According to rev-vdW-DF2, HfPt2Se3Te3 (P31m) has a unit cell volume of 238.6 Å³, a number of atoms in the cell of 9 and a volume per atom of 26.51 Å³.
According to DFT-PBEsol, VSi (P213) has a volume of the conventional unit cell of 103.4 Å³ and a number of formula units Z of 4.
According to r²SCAN+rVV10, monoclinic SrCaBe2O4 (Pc, No. 7) has a volume of the conventional unit cell of 174.2 Å³ and a number of atoms in the cell of 16.
At the HSE12s level, rhombohedral LaZnGa2 (R-3m, No. 166) shows a unit cell volume (hexagonal axes) of 265.7 Å³ and a number of formula units Z of 3.
At the DFT-HSE06 level, Li3AgI4 (Pc) shows a volume of the conventional unit cell of 538.3 Å³ and a number of formula units Z of 2.
According to DFT-PBEsol, monoclinic Hf2Ta2C3 (C2/m, No. 12) has a conventional cell volume (Z = 2) of 182.6 Å³.
According to DFT-r2SCAN, tetragonal YTaRh2 (P4/mmm, No. 123) has a unit-cell volume (Z = 1) of 72.68 Å³.
According to r²SCAN+rVV10, Mg3Si2O5(OH)4 (P31m) has a conventional cell volume (18 atoms) of 175.7 Å³ and a volume per atom of 9.760 Å³.